Calculated properties

With r2SCAN+rVV10, we obtain for Si5O6N4H4 in I-4 a net moment per formula unit of 0.00 μB.
With HSE06 hybrid DFT, we obtain for BeCdSi2Sb4 in I-4, #82 a total magnetic moment of 0.00 μB per formula unit.
With r2SCAN+rVV10, we obtain for Mn2CrSbO6 in R3, #146 a total magnetic moment of 0.00 μB per formula unit.
With HSE06 hybrid DFT, we obtain for Ni5Al3 in P3m1, #156 (remark: another spin order may be lower) a net moment of 2.06 μB per formula unit.
Calculations on Th3Al6H in P3m1, #156 with r2SCAN meta-GGA yield a total magnetic moment per formula unit of 0.00 μB.
With r2SCAN meta-GGA, we obtain for CsNaSn2 in C2/c, #15 a net moment of 0.00 μB per formula unit.
Calculations on SrNi3B2 in P6/mmm with r2SCAN meta-GGA yield a total spin moment of 0.00 μB per formula unit.
Calculations on lithium manganese borate in P-6, #174 with GGA-PBE yield a magnetic moment of 0.00 μB/formula unit.
With PBE+U, we obtain for Na3Ag2NiO4 in Pmn21 a total magnetic moment of 0.00 μB per formula unit.
Calculations on Sc2FeRu in P4/mmm, #123 with vdW-DF2 (remark: another spin order may be lower) yield a total magnetic moment of 1.07 μB per formula unit.
Calculations on Zn5O4 in I-4, #82 with r2SCAN meta-GGA yield a total spin moment per formula unit of 0.00 μB.
With r2SCAN meta-GGA, we obtain for PIO4 in I-4, #82 a magnetic moment of 0.00 μB/formula unit.